DFT results

Crystal & Space group & Theory & Result \\
\hline
MnNb$_{2}$O$_{6}$ (manganese(II) niobate) & P4$_{2}$/mnm, No. 136 & SevenNet-l3i5 (machine-learned potential) & cell volume V (Z = 2) 222.1 Å³ \\
Ag-Ru compound Ag$_{4}$Ru$_{5}$ & I4/mmm, No. 139 & MACE-MPA-0 (machine-learned potential) & cell volume V (Z = 2) 282.2 Å³ \\
TiCuSiH & P4/nmm & r2SCAN & cell volume V (Z = 2) 84.40 Å³; volume per atom 10.55 Å³ \\
barium indium telluride (BaIn$_{2}$Te$_{4}$) & P4/nbm, No. 125 & PBEsol & cell volume V 507.3 Å³; number of formula units Z 2 \\
Heusler FeCo$_{2}$Ge & - & LDA & cell volume V (Z = 4) 174.7 Å³ \\
mercury sulfide (Hg$_{2}$S) & Pn$\bar{3}$m, No. 224 & PBEsol & cell volume V (Z = 2) 213.4 Å³ \\
Os-Ni compound Os$_{4}$Ni$_{5}$ & I4/mmm, No. 139 & HSE06 & cell volume V 217.2 Å³; number of atoms in the cell 18; volume per atom 12.06 Å³ \\
Ra-Zn-Bi compound Ra$_{2}$ZnBi$_{2}$ & Ibam, No. 72 & PET-MAD-S 1.6 (machine-learned potential) & cell volume V (Z = 4) 808.7 Å³ \\
MoAg & Amm2 & r2SCAN & cell volume V (16 atoms) 266.3 Å³; volume per atom 16.64 Å³ \\
hafnium molybdenum nitride (HfMoN$_{2}$) & Pmmn, No. 59 & r2SCAN & cell volume V (8 atoms) 86.67 Å³ \\
Cl1 Ga1 Hf3 In1 N3 Se1 & P$\bar{3}$, No. 147 & r2SCAN+rVV10 & cell volume V 1047 Å³; number of formula units Z 6 \\
sodium iridium germanide (Na$_{4}$IrGe) & P4/nmm, No. 129 & r2SCAN & cell volume V (12 atoms) 344.9 Å³; volume per atom 28.74 Å³ \\
barium lanthanum tin oxide (BaLa$_{2}$SnO$_{6}$) & R$\bar{3}$, No. 148 & LDA & cell volume V (hexagonal axes, Z = 3) 487.2 Å³ \\
Br5 I1 Ra3 & Amm2, No. 38 & r2SCAN+rVV10 & cell volume V 665.1 Å³; number of formula units Z 2; volume per atom 36.95 Å³ \\
MgSeO$_{4}$ (magnesium selenate) & Imma, No. 74 & HSE06 & cell volume V (72 atoms) 866.2 Å³ \\
2H-copper scandium oxide & P6$_{3}$/mmc, No. 194 & HSEsol & cell volume V 99.60 Å³; number of formula units Z 2 \\